Computed values

* hexagonal MoP(10-11) on rhombohedral RbPrSe2(10-14): r2SCAN+rVV10 (remark: this method failed a lab check: work of separation) ideal work of separation 1.43 J m⁻²